Calculated properties

r2SCAN gives Ir4Pt [Immm] a CIELAB lightness L* of 89, an a* (CIELAB colour) of 0.00, a CIE 1976 b* coordinate of 0.00 and a CIELAB chroma C* of 0.00.